Calculated properties

RbZnI3 (Cmc21) / r2SCAN+rVV10 / Zn quadrupolar coupling constant C_Q (absolute value) 7.86 MHz / position of the highest-frequency peak in the zinc NQR spectrum 2.28 MHz
Ca2Au15Sb2 (R-3m) / r²SCAN / Sb quadrupolar coupling constant C_Q (absolute value) 28.8 MHz / position of the highest-frequency peak in the antimony NQR spectrum 8.64 MHz
MgAu2Bi (P4/mmm) / r²SCAN / Bi quadrupolar coupling constant C_Q (absolute value) 79.8 MHz / position of the highest-frequency peak in the bismuth NQR spectrum 13.3 MHz
UHSBr (R3m) / r2SCAN+rVV10 / S quadrupolar coupling constant C_Q (absolute value) 1.09 MHz / position of the highest-frequency peak in the sulfur NQR spectrum 0.545 MHz / electric field gradient (EFG) V_zz at bromine nuclei 1.08 ×10²¹ V/m² / quadrupole asymmetry parameter for bromine 0.00 / Br quadrupolar coupling constant C_Q (absolute value) 8.05 MHz / position of the highest-frequency peak in the bromine NQR spectrum 4.02 MHz